HfO2 (P21/c), Sn migration by the vacancy mechanism, monoclinic, on Hf's site, paired with a vacancy of Hf, charge -4
functional: r2SCAN
migration barrier along [0 0 1]: 2.77 eV
highest saddle-point energy for solute jumps: 2.77 eV
diffusion barrier in the (1 0 0) plane (upper limit): 3.00 eV
upper limit on E_mig for 3D diffusion: 3.78 eV

NiPdCu (I4mm)
functional: r2SCAN
minimum nickel–copper bond distance d_min: 2.47 Å
minimum nickel–palladium bond distance d_min: 2.59 Å

YFeIn (C2/m), at 8 GPa
functional: PBEsol+DMFT
largest lasting magnetic moment of any d shell in the paramagnetic regime: 0.571 μB
largest instantaneous d-shell moment m_inst: 1.831 μB
m*/m_band: 1.684

F-43m AlSb(100) on P-4m2 CdZnTe2(001) [zincblende (100)], fit 4
functional: r2SCAN+rVV10
shortest cross-interface distance d_min: 2.59 Å

ZnMg₂O₃ (Immm)
functional: r2SCAN
ΔEf: -2.52 eV/atom

PtPd₈V₂ (C2/m)
functional: r2SCAN
abs(m_spin) on V (SOC): 1.50 μB
net spin moment μS from a spin-orbit calculation: 3.24 μB per formula unit

Al₂Ba₃Sb₄ (C2/m)
functional: r2SCAN+rVV10
atomic volume: 34.8 A^3/atom

MgZn3O4 (Cm)
functional: r2SCAN
bandgap temperature coefficient dE_g/dT at 300 K: -0.45 meV/K
zero-point motion correction to the bandgap: -299 meV
Eg(300 K) − Eg(static lattice): -372 meV
change in band gap from 0 to 300 K: -73 meV
average electronic dielectric constant: 3.80